Calculated properties

[r²SCAN] α-quartz silica, hydrogen interstitial neighboring a magnesium-for-silicon substitution (remark: the host may rearrange around Mg_Si–H_i(+1)): (+/0) level relative to the valence band maximum = 0.26 eV
[r2SCAN with spin–orbit coupling] CuNa2PS4 in I-4, tetragonal: energy separation of the spin-split valence bands = 0.00 meV, conduction-band spin splitting = 8 meV
[r²SCAN] AgSbSe2F6 in C2/c, monoclinic: ΔHf = -1.8 eV atom⁻¹
[SevenNet-l3i5+D3(BJ) (machine-learned potential)] Ga2SeS in R3m, rhombohedral, two-dimensional (2D) nanosheet, thickness 1 layer: cleavage energy = 0.3 J/m^2
[HSE] Al3NO3 glass, aluminum self-interstitial (remark: this method missed its lab check in oxides; a learned potential made the glass; only 3 of 6 sites gave a value): std. dev. over sites, vertical level vs. VBM, +2 → +1 = 0.86 eV
[r²SCAN] SnCa2N2 in Cmce, orthorhombic: electronic DOS at the Fermi energy = 0.043 per eV per atom
[HSE] GaNi6Ti in P4/mmm, tetragonal: DOS within ~0.4 eV of EF = 0.505 states/eV per atom
[PBEsol-1/2] spinel manganese ferrite, r2SCAN+U relaxed structure: computed min. direct gap = 0.71 eV
[r²SCAN] ZnNiZr4 in I422, tetragonal: bulk modulus B = 114 GPa
[r²SCAN] GaAl2Pt3Y6 in C2, monoclinic: volume = 23 Å^3/atom
[r²SCAN] Pd3NiZrHf2As4 in Pm, monoclinic: Zr-site Vzz = -2.58 ×10²¹ V/m², EFG asymmetry (Zr) = 0.14, magnitude of the Zr quadrupole coupling constant = 11.0 MHz, highest Zr NQR frequency = 3.28 MHz, Ni-site Vzz = 4.21 ×10²¹ V/m², EFG asymmetry (Ni) = 0.28
[r2SCAN with the coupling to phonons] Pd5Ba in P6/mmm, hexagonal: electronic heat capacity coefficient calculated with r2SCAN, after any correction for spin-orbit interaction = 17.58 mJ/(mol K²)
[r2SCAN+U] CaFeVP4O14 in P1, triclinic: elastic constant C11 = 145 GPa, elastic constant C12 = 49.3 GPa, elastic constant C13 = 32.5 GPa, elastic constant C22 = 158 GPa, elastic constant C23 = 48.4 GPa, elastic constant C33 = 79.5 GPa
[HSE] Hf2BiNaO6 in Imm2, orthorhombic: volume = 13 Å^3/atom
[r2SCAN+rVV10 shifted to the HSE06 gap] C14H13BrO4 in P-1, triclinic: lowest photon energy with direct absorption coefficient α_dir ≥ 1 μm⁻¹ = 4.00 eV, computed blueshift of the absorption onset from the bandgap = 0.04 eV, lowest photon energy with direct absorption coefficient α_dir ≥ 10 μm⁻¹ = 4.03 eV, direct-transition absorption coefficient α(589 nm) = 0.00 per μm, theoretical maximum power conversion efficiency of a 0.5 μm thick solar cell from direct absorption = 0.0 %
[HSE] ZnCaH4 in Cmcm, orthorhombic: computed min. direct gap = 4.54 eV, computed energy gap including spin-orbit interaction = 4.11 eV
[r²SCAN] BaNbF7 in Pa-3: electron effective mass mn* (density of states) = 29 m₀, effective density of states at the conduction band edge at 300 K = 4e+21 cm^-3, energy separation between the two lowest conduction bands = 0.00 eV, ΔE(VB1–VB2) = 0.00 eV
[HSE06 with spin–orbit coupling] AgAsF6 (silver hexafluoroarsenate) in R-3, rhombohedral, electrons as charge carriers: maximum S²σ/τ at 300 K = 3.3 ×10¹⁰ W/(m K² s), maximum S²σ/τ at 600 K = 9.2 ×10¹⁰ W/(m K² s), maximum S²σ/τ at 900 K = 17 ×10¹⁰ W/(m K² s)
[r2SCAN+rVV10] cubic CoAl(110) grown on bcc Nb(110): interfacial work of separation = 4.59 J/m^2, shortest film–substrate distance = 2.65 angstrom, Φ(film) − Φ(substrate) = 0.28 eV
[r²SCAN] ZnAgPd2 in P4/mmm, tetragonal, neutral silver antisite on the palladium site, 32 atoms/cell: mean outward displacement of first-shell atoms from the defect site = 0.015 angstrom, maximum host-atom displacement = 0.039 angstrom
[HSE] CdMg2SeS2 in Cmc21, orthorhombic: computed energy gap = 3.4 eV
[r2SCAN+D3(BJ)] Rb2SnTeO6 in R3: ⟨ε∞⟩ = 3.056, mean long-wavelength refractive index = 1.748, extraordinary minus ordinary refractive index = -0.138
[r²SCAN] Al2CoLa in Cmcm, orthorhombic: (ρλ)_max (worst transport axis) = 23.3 ×10⁻¹⁶ Ω m²
[r²SCAN] Al2CoFe4 in R-3m, rhombohedral, Co_Fe–Fe_Co double antisite, charge: 0: swap energy ΔE_swap for two nearby atoms = -0.03 eV
[r²SCAN] Bi2ZnTi4 in I4/mcm, tetragonal: magnon bandwidth = 367 meV
[r2SCAN+rVV10] NbRhGe in P-62m (remark: without scattering by electrons; metallic, and in good metals electrons carry most of the heat; the lattice part leaves out scattering by electrons, so may be too high): a-axis lattice thermal conductivity at 300 K (r2SCAN, phonon BTE) = 4.11 W/m·K, lattice thermal conductivity along the b axis at 300 K (BTE, r2SCAN) = 4.11 W/m·K, κL along c at 300 K (r2SCAN-BTE) = 5.79 W/m·K, κL (avg., isotopically pure, 300 K, r2SCAN-BTE) = 4.69 W/m·K, lattice contribution to the thermal conductivity at 300 K, maximized over direction (Boltzmann equation, r2SCAN functional) = 5.79 W/m·K
[r2SCAN with HSE06 band edges] Sb/Ge(111) interface: n-SBH = 0.38 eV, p-SBH = 0.27 eV
[r²SCAN] Zn3Ir2Sr in Cmcm, orthorhombic: lightness (L*) = 77, color coordinate a* = -2, yellowness (b*) = 6, CIELAB chroma C* = 6
[r²SCAN] TiHfN2 in P4/mmm, tetragonal: bulk modulus B = 283 GPa
[DFT-LDA] GaZnMo4C2 in P-6m2, hexagonal: volume = 13 Å^3/atom
[r²SCAN] Ni2ZrGe in Pnma: volume = 14 Å^3/atom
[r²SCAN] Pu3LiK2O12 in R-3m, rhombohedral: minimum Pu–O interatomic distance = 1.79 angstrom, minimum Li–O interatomic distance = 2.05 angstrom, minimum K–O interatomic distance = 3.21 angstrom